Computed values

DFT-r2SCAN gives La₂LuAlO₆ [C2/m] a unit cell volume of 255.2 Å³, a number of formula units Z of 2 and a volume per atom of 12.76 Å³.
rev-vdW-DF2 gives Hf₂TiS₆ [P3̄m1] a volume of the unit cell (Z = 1) of 188.5 Å³.
DFT-HSE06 predicts that NaPt₂Se₃ [R3̄m] has a unit-cell volume (hexagonal axes, 36 atoms) of 841.5 Å³.
r2SCAN+U predicts that LaAc₃Fe₄O₁₂ [C2/m] has a volume of the unit cell of 1006 Å³ and a number of formula units Z of 4.
r2SCAN+rVV10 predicts that GdHg23Cd8PS31 [Cm] has a cell volume of 3270 Å³ and a number of formula units Z of 2.
DFT-PBE predicts that tetragonal HfO₂ has a conventional cell volume (Z = 2) of 67.89 Å³.
DFT-PBEsol predicts that YAlSi2 [P-3m1] has a unit cell volume of 153.4 Å³, a number of formula units Z of 2 and a volume per atom of 19.17 Å³.
WC predicts that ZnO [Pm-3m] has a cell volume V (2 atoms) of 18.53 Å³.